First-principles data

[r2SCAN+U+rVV10] RbMnGeBr5 (C2/c, monoclinic): separation of the two highest valence bands in the VBM spin channel = 0.67 eV
[DFT-r2SCAN] Ra3RhO6 (C2/m, monoclinic): separation of the two highest valence bands in the VBM spin channel = 0.07 eV
[r2SCAN+U] CuCdCr4O8 (I-4m2, tetragonal): separation of the two highest valence bands in the VBM spin channel = 0.00 eV
[r2SCAN+rVV10] InPuBr4 (C2/c): separation of the two highest valence bands in the VBM spin channel = 0.00 eV, absolute energy difference between the majority- and minority-spin VBMs = 0.39 eV
[DFT-r2SCAN] Cm6WO12 (R-3, rhombohedral): separation of the two highest valence bands in the VBM spin channel = 0.00 eV
[r2SCAN+rVV10] Rb2OsCl5F (I4mm): separation of the two highest valence bands in the VBM spin channel = 0.48 eV
[r2SCAN+U+rVV10] Be2CoBr6 (C2/c, monoclinic): separation of the two highest valence bands in the VBM spin channel = 0.08 eV
[r2SCAN+rVV10] C14H13CoNO7 (P-1): separation of the two highest valence bands in the VBM spin channel = 0.00 eV, absolute energy difference between the majority- and minority-spin VBMs = 0.84 eV
[DFT-r2SCAN] Sr11Os4O24 (C2/c, monoclinic): separation of the two highest valence bands in the VBM spin channel = 0.00 eV
[DFT-r2SCAN] LiBi2PdO6 (R3): separation of the two highest valence bands in the VBM spin channel = 0.07 eV
[r2SCAN+U+rVV10] Mn2GeCl6 (C2/m): separation of the two highest valence bands in the VBM spin channel = 0.05 eV
[r2SCAN+U] Ba4CaMo3O12 (Immm, orthorhombic): separation of the two highest valence bands in the VBM spin channel = 0.49 eV
[r2SCAN+rVV10] Bi3CrSe6 (P21/m): separation of the two highest valence bands in the VBM spin channel = 0.23 eV
[r2SCAN+rVV10] Na4Ac3PuS8 (R-3m): separation of the two highest valence bands in the VBM spin channel = 0.10 eV, absolute energy difference between the majority- and minority-spin VBMs = 1.40 eV
[r2SCAN+U] Li2Fe2NpO6 (C2/m, monoclinic): separation of the two highest valence bands in the VBM spin channel = 0.00 eV
[r2SCAN+U] PbCo2F8 (I-42m, tetragonal): separation of the two highest valence bands in the VBM spin channel = 0.60 eV